Computed values

Calculations on rhombohedral La₂PtSe in R3̄m with LDA yield a cell volume V (hexagonal axes) of 321.3 Å³, a number of atoms in the cell of 12 and a volume per atom of 26.78 Å³.
Calculations on tetragonal BaLaInO₄ in I4mm with PBE yield a conventional cell volume (14 atoms) of 229.5 Å³.
Calculations on monoclinic ScHf₆TaGe₁₆ in C2 with PBEsol yield a volume of the unit cell of 828.0 Å³ and a number of atoms in the cell of 48.
Calculations on Ba3In8Ge3 in Immm with r2SCAN yield a cell volume of 797.4 Å³ and a number of atoms in the cell of 28.
Calculations on La6Cu3Ni in Amm2 with HSE12s+SOC yield a unit-cell volume of 553.0 Å³ and a number of atoms in the cell of 20.
Calculations on monoclinic K₃SmAs₂S₈ in C2/c with r²SCANh yield a unit-cell volume (56 atoms) of 1576 Å³.
With r2SCAN, we obtain for monoclinic Sr₂ErNbO₆ in C2/m a unit-cell volume of 279.0 Å³, a number of formula units Z of 2 and a volume per atom of 13.95 Å³.
With r²SCAN+D3(BJ)-ATM, we obtain for ZnGa2GeO6 in P-3m1 a unit cell volume (10 atoms) of 110.3 Å³ and a volume per atom of 11.03 Å³.
With r2SCAN, we obtain for rocksalt EuO a cell volume V (8 atoms) of 128.6 Å³.
Calculations on rhombohedral FeCoAl₃ in R3m with r2SCAN yield a unit-cell volume (hexagonal axes, 15 atoms) of 188.6 Å³.
With MACE-MPA-0 (a learned potential that was trained on PBE), at its own relaxed structure and not DFT's, we obtain for MgAgAs-type HfNiSn a unit cell volume of 227.8 Å³ and a number of atoms in the cell of 12.
With r²SCAN+rVV10, we obtain for tetragonal TlPbSeCl in P4/nmm a volume of the unit cell of 242.8 Å³, a number of atoms in the cell of 8 and a volume per atom of 30.35 Å³.
With EAM (force field), we obtain for cubic Pt₇Pd in Fm3̄m a unit-cell volume (Z = 4) of 479.5 Å³ and a volume per atom of 14.98 Å³.
Calculations on NbO2F in R3m with r2SCAN yield a cell volume (hexagonal axes) of 666.7 Å³ and a number of atoms in the cell of 36.
Calculations on rhombohedral LaCoO₃ with r2SCAN yield a conventional cell volume (hexagonal axes, 30 atoms) of 330.3 Å³.
Calculations on tetragonal Ba₂CaMgPb₂ in P4̄m2 with r2SCAN yield a cell volume V (6 atoms) of 221.0 Å³.